Computed values

| formula | symmetry | theory | result |
|---|---|---|---|
| AlPOS3 | P1 | LDA | unit cell volume (6 atoms) 117.5 Å³ |
| Zr2C (dizirconium carbide) | P-3m1, No. 164 | OFR2 | unit cell volume 51.39 Å³; number of atoms in the cell 3; volume per atom 17.13 Å³ |